Q: What does DFT (PBEsol) give for Co2RhSb3 in P6_3/mmc?
A: The unit cell volume is 204.7 Å³ and the number of formula units Z is 2.

Q: What does PBEsol+D3(BJ) give for CdMg2Se4Zn in P3m1?
A: The volume of the unit cell is 203.2 Å³ and the number of formula units Z is 1.

Task: estimate the hybrid DFT (HSE06) result for K2TaNbO6 in P4mm.
Answer: volume of the conventional unit cell (10 atoms) 128.0 Å³ and volume per atom 12.80 Å³

Q: What does DFT (r2SCAN) give for Ga2HfIr in Cmcm?
A: The unit cell volume (Z = 4) is 262.1 Å³.

Q: What does DFT (PBE) give for S2SeZn3 in P3m1?
A: The volume of the conventional unit cell (Z = 2) is 255.8 Å³.

Q: What does DFT (PBE) give for TaC (tantalum carbide) in P6_3/mmc?
A: The conventional cell volume (Z = 2) is 52.80 Å³.

Task: estimate the MS0 result for RhTa3 in Fm-3m.
Answer: cell volume V (16 atoms) 261.5 Å³

Q: What does DFT (r2SCAN) give for Fe7Ni2 in P-31m?
A: The cell volume is 105.9 Å³, the number of formula units Z is 1 and the volume per atom is 11.77 Å³.

Q: What does MACE-MPA-0+D3(BJ) (machine-learned potential) give for InAl7N8 in P3m1?
A: The unit cell volume (16 atoms) is 175.9 Å³ and the volume per atom is 10.99 Å³.

Task: estimate the HSE06+D3(BJ) result for NSe in C2/c.
Answer: unit cell volume 553.6 Å³ and number of atoms in the cell 32

Task: estimate the DFT (PBE) result for Ag7Cd4Cu in P-3m1.
Answer: volume of the unit cell (12 atoms) 231.8 Å³

Task: estimate the DFT (PBEsol) result for Ca2LiNS in P4/mmm.
Answer: conventional cell volume 85.76 Å³ and number of formula units Z 1

Q: What does DFT (r2SCAN) give for TlBiS2 (thallium bismuth sulfide) in Fd-3m?
A: The conventional cell volume is 1729 Å³ and the number of formula units Z is 16.

Task: estimate the DFT (r2SCAN) result for Ca2CoNiP4Pd2 in C222.
Answer: volume of the unit cell (20 atoms) 308.9 Å³

Task: estimate the DFT (PBEsol) result for Ba2Na2SeTe2 in C2/m.
Answer: unit cell volume (Z = 2) 511.5 Å³

Q: What does vdW-DF2 give for InNb3 in P4/mmm?
A: The volume of the conventional unit cell is 81.29 Å³, the number of formula units Z is 1 and the volume per atom is 20.32 Å³.

Task: estimate the DFT-LDA result for Al3As2P in I-4m2.
Answer: unit-cell volume 259.0 Å³ and number of atoms in the cell 12

Q: What does SevenNet-l3i5 (machine-learned potential) give for TaNbAsP in Imm2?
A: The conventional cell volume (8 atoms) is 136.0 Å³.

Task: estimate the PET-OMat-S (machine-learned potential) result for Co5Cr3 in Cmmm.
Answer: unit cell volume 170.8 Å³, number of atoms in the cell 16 and volume per atom 10.68 Å³

Task: estimate the optPBE-vdW result for AgBi in Cmcm.
Answer: volume of the conventional unit cell 203.1 Å³ and number of formula units Z 4

Q: What does hybrid DFT (HSE06) give for CMo2N2Ti in P3m1?
A: The unit cell volume is 59.27 Å³ and the number of atoms in the cell is 6.

Task: estimate the DFT (r2SCAN) result for TaVMn4 in F-43m.
Answer: cell volume V (24 atoms) 324.5 Å³

Q: What does DFT (PBEsol) give for Cl2InK in R-3m?
A: The unit cell volume (hexagonal axes) is 462.4 Å³, the number of formula units Z is 3 and the volume per atom is 38.53 Å³.

Q: What does MACE-MPA-0 (machine-learned potential) give for MgO5Zn4 in I-4?
A: The unit cell volume is 247.2 Å³ and the number of formula units Z is 2.

Task: estimate the DFT (PBEsol) result for InSb2Sn in R-3m.
Answer: unit cell volume (hexagonal axes) 334.1 Å³ and number of atoms in the cell 12

Task: estimate the DFT (PBEsol) result for Co2Mn2Ni6PdPt5 in Fmm2.
Answer: volume of the conventional unit cell (64 atoms) 802.8 Å³

Task: estimate the rev-vdW-DF2 result for B2N3Sb in Fmm2.
Answer: volume of the conventional unit cell (24 atoms) 267.8 Å³

Task: estimate the r2SCAN+rVV10 result for Be3MgS4 in Pmn2_1.
Answer: volume of the conventional unit cell (Z = 2) 258.9 Å³

Q: What does DFT (r2SCAN) give for NiAsS in P213?
A: The cell volume V is 182.9 Å³ and the number of atoms in the cell is 12.

Task: estimate the PET-OMat-S (machine-learned potential) result for CsCl-type AgSc.
Answer: unit cell volume 40.61 Å³ and number of formula units Z 1

Q: What does r2SCAN+rVV10 give for Bi2Cr5O18 in P1?
A: The unit cell volume is 382.8 Å³, the number of formula units Z is 1 and the volume per atom is 15.31 Å³.

Q: What does DFT (r2SCAN) give for bixbyite scandium oxide?
A: The unit cell volume (Z = 16) is 955.2 Å³.